Simulation summary

| Compound | Space group | Theory | Remark | Mixing energy relative to W and In in the Im-3m structure [meV/atom] |
|---|---|---|---|---|
| In3W | Fm-3m | r²SCAN | doubtful: the cell and its end members may not have kept one structure | 912.2 |